MnLiK2H6 (space group Fm-3m) by r²SCAN → net moment 4.0 μB/formula unit
GaRhBa (space group P4/nmm) by GGA-PBE → magnetic moment per formula unit 0.00 μB